{"formula": "trigonal Cs₃Bi₂I₆Cl₃", "sg": "No. 164", "xc": "GGA-PBEsol", "enthalpy of formation [eV/atom]": -1.14}